- CaAl2Te4 (P4/nbm): HSE06+SOC relaxation-time-normalized electrical conductivity of the undoped crystal parallel to the a axis at 900 K 6.4e-05 ×10¹⁸ per Ω m s, ratio of c-axis electrical conductivity to relaxation time at 900 K without doping 9.9e-05 ×10¹⁸ per Ω m s
- Ni2Bi (Cmcm): r2SCAN+rVV10 ΔE_f 0.09 eV/atom
- AgScP2Se6 (P-31c), oxygen dopant on a selenium site (O_Se), in the growth that favours it most: r2SCAN+rVV10 with HSE06 band edges defect formation energy with E_F halfway between the VBM and CBM 0.74 eV
- Ba2(O2)F2 (C2/m): r2SCAN (remark: elastically unstable) elastic stiffness constant C11 83.1 GPa, elastic stiffness constant C12 50.1 GPa, elastic stiffness constant C13 43.7 GPa, elastic stiffness constant C22 91.5 GPa, elastic stiffness constant C23 57.6 GPa, elastic stiffness constant C33 101 GPa